r²SCAN+rVV10 predicts that trigonal V₂SnI₆ in No. 162 has a unit cell volume of 313.1 Å³ and a number of atoms in the cell of 9.
MEAM (force field) predicts that Pt2Mo-type Ni₂V (remark: doubtful: it relaxed to a cell whose proportions differ from the given one's by over 8%) has a unit cell volume (6 atoms) of 72.85 Å³.
r2SCAN gives rhombohedral SnGe₃ in No. 160 a unit cell volume (hexagonal axes, 12 atoms) of 310.3 Å³.
PBEsol gives Ni7In3 in C2/m a unit cell volume of 259.4 Å³, a number of formula units Z of 2 and a volume per atom of 12.97 Å³.
r2SCAN predicts that rhombohedral AlGaSe₃ in No. 161 has a unit cell volume (hexagonal axes) of 629.5 Å³ and a number of atoms in the cell of 30.
PBEsol predicts that cubic ZrCu in No. 221 has a unit cell volume of 33.55 Å³ and a number of atoms in the cell of 2.
HSE06+D3 predicts that monoclinic PtCO₃ in No. 11 has a unit cell volume of 121.4 Å³, a number of atoms in the cell of 10 and a volume per atom of 12.14 Å³.
r²SCAN+rVV10 predicts that Mg3SbCl3 in Pm-3m has a unit cell volume (Z = 1) of 163.8 Å³.